Simulation summary

At the r2SCAN level, Al2 Fe1 Rh1 (P4/mmm, tetragonal) shows an Im ε_inter at ħω = 3 eV of 12 and an Im ε_inter at ħω = 5 eV of 9.0.